Computed values

r2SCAN+rVV10 run on WMo3Te8 [R3m] finished: net moment per formula unit = 0.00 μB
GGA-PBEsol run on Fe2Co3Ni3 [P-4m2] (remark: another spin order may be lower) finished: net moment per formula unit = 12.20 μB
r2SCAN+rVV10 run on Ta3VSe6 [P6322] (remark: the magnetic order is undecided) finished: net moment per formula unit = 0.00 μB
GGA-PBEsol run on Co2Ni3Cu [P4/mmm] finished: net moment per formula unit = 5.08 μB
HSE06+D3 run on BiCdSe2Br [Pnma] finished: net moment per formula unit = 0.00 μB
HSE run on BeAs2O6 [P-31m] finished: net moment per formula unit = 0.00 μB
r2SCAN+rVV10 run on K3GeTe3 [C2/c] finished: net moment per formula unit = 0.00 μB
r2SCAN+rVV10 run on Rb2NpTaS6 [R-3m] finished: net moment per formula unit = 0.00 μB
r²SCAN run on Ir8ZnAl7 [Pm-3m] finished: net moment per formula unit = 0.00 μB
r²SCAN run on titanium aluminum carbide 312 MAX phase finished: net moment per formula unit = 0.00 μB
DFT-LDA run on BaTiIr6Si4 [P6/mmm] (remark: another spin order may be lower) finished: net moment per formula unit = 0.58 μB
r2SCAN0 run on Cs3Li2F5 [Amm2] finished: net moment per formula unit = 0.00 μB